| Crystal | Symmetry | Method | Remark | Result |
|---|---|---|---|---|
| NaS2V | R3m | GGA-PBE | - | volume of the conventional unit cell (hexagonal axes) 221.0 Å³; number of atoms in the cell 12 |
| Al3Co2 | I4/mmm | r²SCAN | - | volume of the conventional unit cell 121.9 Å³; number of atoms in the cell 10 |
| GeNbSc | I4/mmm | r²SCAN | - | volume of the conventional unit cell 226.4 Å³; number of atoms in the cell 12; volume per atom 18.87 Å³ |
| maricite-type AgMnO4V | - | r2SCAN+U | - | volume of the conventional unit cell 350.6 Å³; number of formula units Z 4 |
| Ga3InS2Se2 | P3m1 | MACE-MPA-0+D3(BJ) (machine-learned potential) | - | volume of the conventional unit cell 197.5 Å³; number of atoms in the cell 8 |
| BiPdSbSn | Pm | MACE-MPA-0 (machine-learned potential) | doubtful: it relaxed to a cell whose proportions differ from the given one's by over 8% | volume of the conventional unit cell 260.2 Å³; number of formula units Z 2 |
| MnReTa2 | Pmma | HSE | - | volume of the conventional unit cell 121.8 Å³; number of formula units Z 2 |
| In4MgTe4 | P-3m1 | r2SCAN+rVV10 | - | volume of the conventional unit cell 523.3 Å³; number of atoms in the cell 18; volume per atom 29.07 Å³ |
| Al8In2P5Sb5 | Cm | PET-OMAD-S (machine-learned potential) | - | volume of the conventional unit cell 1010 Å³; number of atoms in the cell 40; volume per atom 25.24 Å³ |
| TaWS3Te | P3m1 | HSE06+D3(BJ) | - | volume of the conventional unit cell (6 atoms) 113.3 Å³ |
| NiSnSb2 | R3m | DFT-LDA | - | volume of the conventional unit cell (hexagonal axes) 323.4 Å³; number of formula units Z 3 |
| CaRuSc2 | P4/mmm | PET-OMat-S (machine-learned potential) | - | volume of the conventional unit cell 96.09 Å³; number of atoms in the cell 4; volume per atom 24.02 Å³ |
| K4Ni3F12 | P4/mmm | r2SCAN+U | - | volume of the conventional unit cell (Z = 1) 255.4 Å³ |
| Ag4Sc | I4/m | r²SCAN | - | volume of the conventional unit cell (10 atoms) 177.3 Å³ |
| Ag2Au2SbSn | I4mm | GGA-PBEsol | - | volume of the conventional unit cell (Z = 2) 239.3 Å³ |
| CrF4Mg | C2/c | r2SCAN+U | - | volume of the conventional unit cell 283.7 Å³; number of formula units Z 4 |
| Hg4STe4Zn | Cm | Stillinger-Weber (force field) | - | volume of the conventional unit cell 611.6 Å³; number of formula units Z 2 |
| MoN3Nb2 | Immm | MACE-MPA-0 (machine-learned potential) | - | volume of the conventional unit cell (Z = 2) 131.6 Å³ |
| GeSc2Te | R-3m | r²SCAN | - | volume of the conventional unit cell (hexagonal axes, 12 atoms) 280.8 Å³ |
| YV(BO3)2 | R-3 | r²SCAN | - | volume of the conventional unit cell (hexagonal axes) 310.5 Å³; number of formula units Z 3; volume per atom 10.35 Å³ |
| K3SbS4 (potassium thioantimonate) | Cmc21 | r2SCAN+rVV10 | - | volume of the conventional unit cell 908.2 Å³; number of atoms in the cell 32 |
| SrCaGa4O8 | Imm2 | HSE | - | volume of the conventional unit cell 381.6 Å³; number of atoms in the cell 28 |
| S3Sn2Te | P21/m | PBE+D3(BJ) | - | volume of the conventional unit cell (12 atoms) 300.3 Å³ |
| As3B5PSb | R3m | r2SCAN+D3(BJ)-ATM | - | volume of the conventional unit cell (hexagonal axes) 420.3 Å³; number of atoms in the cell 30 |
| Cd2CsF6K | R32 | r2SCAN+rVV10 | - | volume of the conventional unit cell (hexagonal axes, 30 atoms) 508.8 Å³ |
| Ti3Ru2In3 | P-62m | MACE-MPA-0 (machine-learned potential) | - | volume of the conventional unit cell (8 atoms) 140.7 Å³ |
| Cd2MgTe7Zn4 | R3m | r²SCAN | - | volume of the conventional unit cell (hexagonal axes) 1308 Å³; number of atoms in the cell 42 |
| Al3B2Sb5 | I-4m2 | r²SCAN | - | volume of the conventional unit cell (Z = 2) 494.0 Å³; volume per atom 24.70 Å³ |
| D0a NbPt3 | - | GGA-PBEsol | - | volume of the conventional unit cell 122.8 Å³; number of atoms in the cell 8 |
| Se6TiZr2 | Immm | MACE-MPA-0 (machine-learned potential) | - | volume of the conventional unit cell (18 atoms) 407.5 Å³ |
| BiInS3 | C2/m | HSE06+D3(BJ) | - | volume of the conventional unit cell (20 atoms) 478.0 Å³ |
| AgLaMoO8W | I-4 | PET-OMat-S (machine-learned potential) | - | volume of the conventional unit cell (Z = 2) 349.3 Å³ |